* Se1 Si1 (Pnma): r²SCAN+rVV10 sliding barrier ΔE_slide 10.21 meV/Å^2, interlayer sliding barrier (at the harder gap if there are two) 10.21 meV/Å^2
* SrCuN (strontium copper nitride) (C2/c): r2SCAN meta-GGA bulk/shear modulus ratio 2.02, speed of longitudinal sound waves 4.73 km s⁻¹, transverse acoustic velocity 2.58 km s⁻¹, average sound velocity 2.88 km s⁻¹, Debye temperature (Θ_D) 327 K, minimum lattice thermal conductivity κ_min 0.80 W/m-K
* TiCoB3 (titanium cobalt boride) (Cmcm): HSE06 hybrid DFT computed energy gap 0.00 eV
* GaAl2N3 (gallium aluminum nitride) (Cm), nitrogen-on-gallium antisite (N_Ga), lattice site 2a (0 0 0), growth environment most favourable for its incorporation: r²SCAN with HSE06 band edges defect formation energy of the +2 charge state for E_F at the valence band edge 5.70 eV, defect formation energy of the +1 charge state for E_F at the valence band edge 6.65 eV, defect formation energy of the 0 charge state for E_F at the valence band edge 8.96 eV, defect formation energy of the -1 charge state for E_F at the valence band edge 11.73 eV, defect formation energy of the -3 charge state for E_F at the valence band edge 19.12 eV, defect formation energy of the -4 charge state for E_F at the valence band edge 24.49 eV
* TiMo2AlC2 (P63/mmc), (0001) surface, ending in Al over Mo and, on the other side, ending in Mo over C: r2SCAN meta-GGA average surface energy 2.44 J m⁻², isotropic part of the mean tensile surface stress 2.9 N/m
* Sr2ScF7 (P21/c): r2SCAN meta-GGA Sr RMS displacement per axis at 0 K 0.040 angstrom, Sc RMS displacement per axis at 0 K 0.041 angstrom, F RMS displacement per axis at 0 K 0.063 angstrom
* KSrRhO3 (potassium strontium rhodium oxide) (C2/m): r2SCAN meta-GGA formation enthalpy -1.79 eV/atom
* hcp Ho (P6_3/mmc): BLYP bulk modulus 41 GPa [observed: bulk modulus = 40.2 GPa (hcp, 300 K)]
* YMgPt2Ge2 (P-3m1): r2SCAN meta-GGA formation enthalpy -0.93 eV/atom
* AgTlO2 (silver thallium oxide) (R-3m), (11-20) facet, film thickness 8.6 Å: DFT (PBEsol) surface energy 0.58 J m⁻²
* FeRhS4 (iron rhodium sulfide) (P2_1/c): r2SCAN meta-GGA magnetization M 0.14 Bohr magnetons per atom
* CsCl-type CsAu: HSE06 + SOC Seebeck coefficient at zero doping and 600 K with 1/τ(E) ∝ DOS(E) 754 uV/K, Seebeck coefficient at zero doping and 900 K with 1/τ(E) ∝ DOS(E) 490 uV/K